Computed values

Task: estimate the r²SCANh result for rhombohedral Ba$_4$PbZr$_2$PoO$_{12}$ in R3, #146.
Answer: ΔH$_f$ -2.8 eV/atom

Task: estimate the r²SCAN result for orthorhombic Ti$_6$NbIn$_5$ in Cmmm, #65.
Answer: 3d-projected electron count per Ti site in the occupied bands 2.9, Ti 3d-band center vs. E$_F$ (occupied states) -1.25 eV, 4d-projected electron count per Nb site in the occupied bands 4.5, Nb 4d-band center vs. E$_F$ (occupied states) -1.51 eV, 5s-projected electron count per In site in the occupied bands 1.1 and In 5s-band center vs. E$_F$ (occupied states) -6.22 eV

Task: estimate the DD-r²SCANH result for a neutral F-site vacancy (V$_{F}$) in durangite (NaAlAsO$_4$F) (32-atom cell).
Answer: calculated maximum gap around the Fermi energy 4.082 eV, calculated energy gap between occupied and unoccupied states 2.576 eV, total spin moment per cell 1 μ_B and largest atomic spin magnetic moment 0.085 μ_B

Q: What does r²SCAN give for rhombohedral NaZn$_4$As$_3$ in R$\bar{3}$m, #166?
A: The conduction-band Fröhlich electron–phonon coupling constant is 0.807, the electron polaron binding energy E$_p$ is 15 meV, the polaron effective mass m*$_p$ (electron) is 0.27 m_e, the Fröhlich polaron coupling constant for holes is 1.03, the hole-polaron binding energy E$_b$ is 19 meV and the polaronic hole mass is 0.59 m_e.

Task: estimate the TM result for orthorhombic copper cadmium tin selenide in Pmm2, #25 (+4.5% shear strain between [001] and [010]).
Answer: electronic density of states near the Fermi level (within about 0.2 eV) 0.077 states/eV per atom

Q: What does r²SCAN give for the (110) surface of Cu2BeSiTe4 in I-4?
A: The surface energy per unit area is 0.5 J/m².

Q: What does r²SCAN with HSE06 band edges give for a N substitutional on O (N$_{O}$) in monoclinic K$_6$Si$_2$O$_7$ in P2$_1$/c, #14 (site 2a at 0 0 0)?
A: The emission bandwidth at 300 K for electron capture by a center of charge 0 is 0.75 eV.

Task: estimate the HSE06 result for C16H14N4O4 in P-1.
Answer: calculated band gap 2.1 eV

Q: What does r²SCAN+U and HSE06 give for Mg2FeNbO6 in R3?
A: The maximum longitudinal piezoelectric stress coefficient is 1.93 C/m2, the highest longitudinal piezoelectric charge constant d is 12.7 pC/N, the largest shear piezoelectric modulus d is 25.3 pC/N, the magnitude of d$_h$ is 4.6 pC/N, the effective g$_{33}$ along the optimum direction is 59.1 mV m/N and the maximum thickness-mode electromechanical coupling coefficient k_t² is 7.3 %.

Q: What does r²SCAN with HSE06's shift give for amorphous H34Si34N32 at 2.326 g/cm³ (remark: a learned potential made the glass; this method failed a lab check: refractive index)?
A: The index of refraction at 633 nm is 1.982.

Q: What does r²SCAN give for monoclinic Fe$_{13}$Si$_2$ in C2/m, #12?
A: The volume dependence of the magnetic moment, ∂ln m/∂ln V is 0.75 and the bulk modulus B is 174 GPa.

Q: What does r²SCAN give for monoclinic Co$_5$Rh in C2/m, #12?
A: The volume dependence of the magnetic moment, ∂ln m/∂ln V is 0.45 and the bulk modulus B is 207 GPa.

Task: estimate the HSE06 result for monoclinic Fe$_3$Ni$_3$B$_2$ in P2$_1$, #4.
Answer: calculated band gap 0.0 eV

Q: What does r²SCAN+D4 give for rhombohedral Y$_4$BiTe$_3$ in R$\bar{3}$m, #166?
A: The lowest of the three principal plasma energies is 3.94 eV, the middle principal plasma frequency normalised by the highest is 1 and the fraction of incident solar radiation absorbed by a flat surface is 52 %.

Task: estimate the r²SCAN+rVV10 result for trigonal LiTlNbCl$_6$ in P$\bar{3}$1c, #163.
Answer: effective valence band density of states (300 K) 7.3e+20 per cm³, energy offset ΔE to the next same-spin valence band 0.00 eV and energy separation between the spin-up and spin-down valence-band maxima 1.60 eV

Q: What does r²SCAN give for tetragonal La$_6$AgIn in I4/mmm, #139?
A: The B$_0$ is 37 GPa.